BaSnBi2 (P4/mmm) was studied in r²SCAN, where its total magnetic moment per atom equals 0.00 μB/atom.
Within r²SCAN, CeMgW$_{2}$B$_{8}$ (Amm2, no. 38) is found to have a total magnetic moment per atom of 0.00 μB/atom.
Within r2SCAN+U, K$_{5}$Co$_{2}$Fe$_{3}$O$_{10}$ (P4, no. 75) is found to have a total magnetic moment per atom of 0.05 μB/atom.
Within r²SCAN, NaMg(HCO$_{2}$)$_{3}$ (P2$_{1}$3, no. 198) is found to have a total magnetic moment per atom of 0.00 μB/atom.
Within r2SCAN+rVV10, SeBr$_{2}$ (Pbcn, no. 60) is found to have a total magnetic moment per atom of 0.00 μB/atom.
Within r²SCAN, Lu$_{3}$Pd$_{2}$Al$_{4}$ (P$\bar{6}$2m, no. 189) is found to have a total magnetic moment per atom of 0.00 μB/atom.
CrMo$_{2}$Cl$_{9}$ (P1, no. 1) was studied in r²SCAN, where its total magnetic moment per atom equals 0.00 μB/atom.
La$_{2}$C$_{2}$Te (C2/m, no. 12) was studied in r²SCAN, where its total magnetic moment per atom equals 0.00 μB/atom.
LaAlGe (I4$_{1}$md, no. 109) was studied in r2SCAN+rVV10, where its total magnetic moment per atom equals 0.00 μB/atom.
Within GGA-PBE, CsDyZnTe$_{3}$ (Cmcm, no. 63) (remark: 4f moments left out) is found to have a total magnetic moment per atom of 0.00 μB/atom.
RbH (P6$_{3}$/mmc, no. 194) was studied in HSE06, where its total magnetic moment per atom equals 0.00 μB/atom.
Within GGA-PBE, Ba$_{3}$FeO$_{5}$ (I4/mcm, no. 140) is found to have a total magnetic moment per atom of 0.00 μB/atom.